crystal, space group, case, functional, result
Hg2Zn3Se3Te2, Cm, -, HSE06, average of the 4 shortest interatomic distances from the Hg site 2.724 Å
Ca2HfS4, Cmmm, absolute temperature 300 K, r²SCAN, κ-weighted median phonon group velocity for transport along the least conductive direction 1.9 km s⁻¹; median lifetime of heat-carrying phonons along the direction of lowest thermal conductivity 13 ps